Simulation summary

Within r2SCAN with HSE06 band edges, Zn on Sc's site in spinel MgSc2Se4 in Fd-3m (remark: further charges may be stable) is found to have a ZPL of the conduction-band-to-defect transition (initial charge state 0) of 1.64 eV, a Franck–Condon relaxation energy on electron trapping by the 0 charge state of 0.48 eV, an average phonon energy for electron capture in charge state 0 of 24 meV, a lower bound on the Huang–Rhys factor S for electron capture in charge state 0 of 20.0, a classical ΔEb for nonradiative electron capture at charge 0 of 0.71 eV and a photoluminescence peak energy for radiative recombination of a conduction-band electron with the defect in charge state 0 of 1.16 eV.

N replacing O in Sr6YRh(BO3)6 in R-3 (at (0.04, 0.16, 0.39), Wyckoff 18f) was studied in r2SCAN with HSE06 band edges, where its zero-phonon line for hole capture in charge state -1 equals 2.46 eV, its reorganization energy for hole capture by the q = -1 defect equals 0.99 eV, its mean energy of the phonons coupled to hole capture by a centre of charge -1 equals 79 meV, its Huang–Rhys factor (lower bound) for hole capture in the -1 charge state equals 12.4, its classical barrier height Eb for nonradiative h⁺ capture at q = -1 equals 0.55 eV and its photoluminescence peak energy for radiative recombination of a valence-band hole with the defect in charge state -1 equals 1.47 eV.

Vanadium replacing Ti in baddeleyite-type titanium dioxide in P21/c was studied in r2SCAN with HSE06 band edges, where its zero-phonon line for hole capture in charge state 0 equals 1.98 eV, its reorganization energy for hole capture by the q = 0 defect equals 0.53 eV, its mean energy of the phonons coupled to hole capture by a centre of charge 0 equals 77 meV and its photoluminescence peak energy for radiative recombination of a valence-band hole with the defect in charge state 0 equals 1.45 eV.

A N-on-Si antisite in β-silicon nitride was studied in r2SCAN with HSE06 band edges, where its ZPL of the conduction-band-to-defect transition (initial charge state -1) equals 2.94 eV and its Franck–Condon relaxation energy on electron trapping by the -1 charge state equals 2.75 eV.

The H interstitial in K3(SeO4)F in I4/mcm was studied in r2SCAN with HSE06 band edges, where its zero-phonon line for hole capture in charge state -1 equals 3.71 eV, its reorganization energy for hole capture by the q = -1 defect equals 1.70 eV, its photoluminescence peak energy for radiative recombination of a valence-band hole with the defect in charge state -1 equals 2.02 eV and its PL FWHM (300 K, hole capture, initial charge -1) equals 0.79 eV.

The In vacancy in CaFe2O4-type strontium indate (4c (0.07, 0.25, 0.39)) was studied in r2SCAN with HSE06 band edges (remark: further charges may be stable), where its ZPL of the conduction-band-to-defect transition (initial charge state +1) equals 2.05 eV and its Franck–Condon relaxation energy on electron trapping by the +1 charge state equals 2.45 eV.

Within r2SCAN with HSE06 band edges, interstitial Al in ceria (CeO2) in Fm-3m (remark: further charges may be stable) is found to have a zero-phonon line for hole capture in charge state +2 of 2.88 eV, a reorganization energy for hole capture by the q = +2 defect of 0.61 eV, a mean energy of the phonons coupled to hole capture by a centre of charge +2 of 64 meV, a Huang–Rhys factor (lower bound) for hole capture in the +2 charge state of 9.6, a classical barrier height Eb for nonradiative h⁺ capture at q = +2 of 2.10 eV and a photoluminescence peak energy for radiative recombination of a valence-band hole with the defect in charge state +2 of 2.27 eV.

Within r2SCAN with HSE06 band edges, interstitial O in Ba2TiO4 (barium orthotitanate) in P21/c (remark: further charges may be stable) is found to have a ZPL of the conduction-band-to-defect transition (initial charge state 0) of 3.17 eV and a Franck–Condon relaxation energy on electron trapping by the 0 charge state of 3.31 eV.